Calculated properties

[r²SCAN+rVV10] Ag₂SbSe₂S (No. 36): formation energy per atom = -0.10 eV per atom
[HSE] Pb₃CdS₂Se₂ (No. 166): formation energy per atom = -0.58 eV per atom
[r²SCAN+U] NaNpVCl₆ (No. 163): formation energy per atom = -2.05 eV per atom
[r²SCAN+D3(BJ)] ordered Ta₀.₅Nb₀.₅OBr₂I (No. 8): formation energy per atom = -1.65 eV per atom
[r²SCAN] Zn4SSeTe2 (I-42m): formation energy per atom = -0.70 eV per atom
[r²SCAN] MgZr₂Ag (No. 99): formation energy per atom = -0.10 eV per atom
[r²SCAN+rVV10] Tl₂HgO₂ (No. 14): formation energy per atom = -0.61 eV per atom
[GGA-PBEsol] CoNi₂Cu₅ (No. 12): formation energy per atom = 0.08 eV per atom
[r²SCAN+U] CsBaPuO₄ (No. 107): formation energy per atom = -2.84 eV per atom
[GGA-PBE] alpha-BeH2 (Ibam): formation energy per atom = -0.05 eV per atom [measured: BeH2 (phase not stated): formation enthalpy = -4.6 kcal/mol, or -0.0665 eV/atom (298.15 K)]
[optB88-vdW] Ta₂WSi₂ (No. 127) (remark: doubtful: it includes the strain energy of another functional's geometry): formation energy per atom = -0.29 eV per atom
[r²SCAN+rVV10] BiPS₄ (bismuth thiophosphate) (No. 73): formation energy per atom = -0.39 eV per atom
[r²SCAN] AsCl5 (P63/mmc) (remark: doubtful: it includes the strain energy of another functional's geometry): formation energy per atom = -0.57 eV per atom
[GGA-PBEsol] Ta₃MoGeP₃ (No. 38): formation energy per atom = -0.75 eV per atom
[WC] Al₂TiN₃ (No. 65) (remark: doubtful: it includes the strain energy of another functional's geometry): formation energy per atom = -1.64 eV per atom
[r²SCAN] Sb₂O₃ (diantimony trioxide) (No. 63): formation energy per atom = -1.35 eV per atom [measured: Sb2O3 (cubic, Fd-3m): formation enthalpy = -708.8 kJ/mol (298 K)]
[LDA] K4ThSe4 (C2/m) (remark: doubtful: it includes the strain energy of another functional's geometry): formation energy per atom = -1.38 eV per atom
[r²SCAN] NdFeSi₂ (No. 63): formation energy per atom = -0.59 eV per atom
[OFR2] SrP (P-6m2): formation energy per atom = -1.11 eV per atom
[r²SCAN+rVV10] Ba0.5Sr0.5S3 (P-421m), random alloy: formation energy per atom = -1.27 eV per atom
[GGA-PBEsol] ZrPd2Au (I4/mmm): formation energy per atom = -0.76 eV per atom
[r²SCAN] ZnAl₂SnP₄ (No. 121): formation energy per atom = -0.51 eV per atom
[r²SCAN] Ca3Cu4Sn4 (Immm): formation energy per atom = -0.39 eV per atom
[r²SCAN] Li₆GeBr₈ (No. 225): formation energy per atom = -1.49 eV per atom